r²SCAN+rVV10 predicts that recoil-free γ-ray resonance absorption by antimony-121 in SrPtSb2 in P21/m has a ⟨δ⟩ relative to InSb of -0.29 mm/s.
r²SCAN+rVV10 predicts that recoil-free γ-ray resonance absorption by antimony-121 in Ho2Sb5 in P21/m has a ⟨δ⟩ relative to InSb of -0.89 mm/s.
r²SCAN+rVV10 gives recoil-free γ-ray resonance absorption by antimony-121 in ordered Sb2Se2.25S0.75 in P-1 a ⟨δ⟩ relative to InSb of -5.96 mm/s.
r²SCAN+rVV10 predicts that recoil-free γ-ray resonance absorption by antimony-121 in Ca5Sn2Sb6 in Pbam has a ⟨δ⟩ relative to InSb of 0.11 mm/s.
DFT-r2SCAN gives recoil-free γ-ray resonance absorption by antimony-121 in La3Ni6Sb5 in Pmmn a ⟨δ⟩ relative to InSb of 1.68 mm/s.
DFT-r2SCAN predicts that recoil-free γ-ray resonance absorption by antimony-121 in Ca2Pd4Sb3 in Cmce has a ⟨δ⟩ relative to InSb of 0.47 mm/s.